First-principles data

r2SCAN meta-GGA gives cubic NbCr4Al [F-43m, no. 216] a reflectance dip wavelength of 410 nm and a minimum reflectance of the dip of 55 %.
r2SCAN+rVV10 predicts that rhombohedral Ag3TeSe [R-3m, no. 166] has a reflectance dip wavelength of 520 nm and a minimum reflectance of the dip of 28 %.